Calculated properties

PET-OMAD-S (machine-learned potential) predicts that Ag₃BiTe₄ (C2/m) (remark: without LO-TO splitting) has a highest optical phonon frequency at Γ of 147 1/cm.
r²SCAN predicts that LaMgCuSi₂ (I-4m2) has a La 5d contribution to N(E_F) in states per eV per La atom of 0.50, a La 4f contribution to N(E_F) in states per eV per La atom of 0.11, a Cu 3d contribution to N(E_F) in states per eV per Cu atom of 0.089 and a Si 3p contribution to N(E_F) in states per eV per Si atom of 0.24.
HISS predicts that PtAl₄ (R-3m) has a frequency of the lowest Γ-point optical mode (negative values denote imaginary frequencies) of 92.18 1/cm.
PBEsol predicts that MgY₂Ag (Fm-3m) has a C44 of 32.93 GPa, a Poisson's ratio from the Hill-averaged bulk and shear moduli of 0.326, a polycrystalline longitudinal sound velocity of 4.064 km s⁻¹, a polycrystalline shear wave velocity of 2.065 km s⁻¹ and an elastic Debye temperature θ_D of 237.0 K.
r²SCAN gives Ba₂Cu₂HfS₅ (C2/m) a B_0 of 60 GPa.
r²SCAN predicts that MoRh₅Zn₄ (P4/mmm) has a width of the hyperbolic region of 0.00 eV and an average interband contribution to Im(ε) in the 800–2500 nm range of 33.
r²SCAN predicts that Tl₂Pb₂OsO₆ (C2/m) has a main component V_zz of the EFG tensor at Tl of 13.7 ×10²¹ V/m², an EFG asymmetry (Tl) of 0.54 and a main component V_zz of the EFG tensor at Pb of 28.8 ×10²¹ V/m².
r2SCAN+rVV10 gives La4SnTe3 (I4/mmm) a N(E_F) including spin-orbit coupling of 0.45 per eV per atom.
r2SCAN+rVV10 predicts that C₁₁H₁₂N₂OS (P-1) has a rigidity modulus of 6.4 GPa, a Young's modulus of 16.5 GPa, a Poisson's ratio ν of 0.29, a crystal density of 1.49 g/cm3, a bulk modulus −V(∂P/∂V) of 12.3 GPa and a universal anisotropic index of 3.2.
AMSET without the carriers' screening of phonons (r2SCAN's bands fitted to HSE06's, with spin-orbit coupling) gives CuMg₂AlSe₄ (I-42m) an AMSET-calculated electron mobility μ_e at 600 K of 109 cm² V⁻¹ s⁻¹, a (S²σ)_max (n-type, T = 600 K, AMSET) of 4.3 μW/(cm K²), an AMSET thermopower at n = 10¹⁹ cm⁻³ and T = 600 K of -185 μV K⁻¹, a ZT at optimal n-type doping (T = 600 K, assumed κ_L) of 0.22, an AMSET electron mobility along the second-best axis at 600 K of 107 cm² V⁻¹ s⁻¹ and a Fröhlich scattering rate for electrons in the pristine material at 600 K of 74.9 per ps.
r²SCAN gives ZnIn2Se4 (P-42m) an ordinary refractive index of 2.628 and a refractive index n_c (E ∥ c) of 2.623.
r²SCAN predicts that CaSnF₆ (R-3) has a computed lowest direct bandgap of 6.70 eV and a computed band gap with SOC of 6.69 eV.
r2SCAN+U gives ScWO₄ (Cmmm) a VB1–VB2 splitting in the spin channel of the VBM of 0.00 eV.
r²SCAN predicts that GeS₂ (1 1 0) (I-42d) (terminated by a half-occupied layer of Ge over S) has an occupied surface-state energy referenced to the valence band top of 0.47 eV, a bulk CBM minus lowest unoccupied surface-state energy of 0.50 eV and a mean tensile surface stress (τ_11 + τ_22)/2 of 0.8 N/m.
r²SCAN gives CuBSe₂ (Pna2₁) (temperature: 300 K) a force from third-order IFCs as % of that from second-order IFCs at classical thermal displacements of 17, a percentage contribution of four-phonon processes to the scattering of heat-carrying phonons of 5 and a percentage contribution of tunneling to thermal conductivity of 3.
r2SCAN with HSE06 band edges predicts that a Ru₃V electrode on SiO₂ (remark: a learned potential made the glass; doubtful) has a p-type Schottky barrier of 4.942 eV.